DFT results

* hexagonal Ta5Al4 (No. 193): DFT (r2SCAN) average interband ε₂ between 800 and 2500 nm 41
* hexagonal MoRu7 (No. 187): DFT (PBEsol) B_0 336 GPa
* rhombohedral Ca2HgO3 (No. 166), in the Cd2HgO3 lattice: DFT (PBEsol) lowest zone-centre optic mode frequency (negative when imaginary) 96.07 cm-1
* monoclinic Ta5Nb2W5 (No. 12): DFT (r2SCAN) per-atom electron population of the occupied Ta(5d) states 4.0, centre of gravity of the occupied Ta 5d states with respect to the Fermi energy -2.02 eV, per-atom electron population of the occupied Nb(4d) states 4.4, centre of gravity of the occupied Nb 4d states with respect to the Fermi energy -2.00 eV, per-atom electron population of the occupied W(5d) states 4.9, centre of gravity of the occupied W 5d states with respect to the Fermi energy -2.17 eV
* Sr3B2S6 (C2/c): r2SCAN + spin-orbit coupling r2SCAN+SOC band gap 2.65 eV
* tetragonal LaMgZn2Al (No. 119): DFT (r2SCAN) imaginary part of the interband dielectric function at 0.5 eV 47, imaginary part of the interband dielectric function at 0.75 eV 49, imaginary part of the interband dielectric function at 1 eV 26, imaginary part of the interband dielectric function at 1.25 eV 21, imaginary part of the interband dielectric function at 1.5 eV 24, imaginary part of the interband dielectric function at 2 eV 22
* cubic ZnS (110)/rhombohedral LaAlO3 (11-20) heterojunction, coincidence cell 2: r2SCAN+rVV10 with HSE06 band edges valence band step from the substrate to the film 1.94 eV, conduction band step from the substrate to the film 0.100 eV
* Ba2Pd4Zn3Ga (P-4m2), neutral Ga-on-Zn antisite (4-fold site), 30-atom cell: r2SCAN+SOC average DOS within approximately ±0.4 eV of the Fermi level 0.445 states/eV per atom
* Ba0.5Sr0.5Hf0.75Sn0.25O3/La0.5Bi0.5LuO3 on Ba0.5Sr0.5Hf0.75Sn0.25O3(001): a dielectric-dependent hybrid + spin-orbit coupling (remark: this method failed a lab check: barrier for electrons) conduction band step from the first layer to the second layer -1.129 eV
* orthorhombic LiGa6Si (No. 64), temperature: 900, bands: hse06, carriers: holes, doping: 19: phonons at Γ and the response to a field (r2SCAN+rVV10) zero-frequency dielectric constant ε(0) given to AMSET 26.7, polar phonon effective energy ħω_eff 16 meV
* hexagonal lead telluride (No. 194), free carriers (electrons): HSE06 + spin-orbit coupling Seebeck coefficient (1e+18 cm⁻³ doping, 600 K) 3 μV K⁻¹, Seebeck coefficient (1e+19 cm⁻³ doping, 600 K) -7 μV K⁻¹, Seebeck coefficient (1e+20 cm⁻³ doping, 600 K) -59 μV K⁻¹
* rhombohedral Sr2Pt6AlP (No. 166): DFT (r2SCAN) heat of formation -0.9 eV atom⁻¹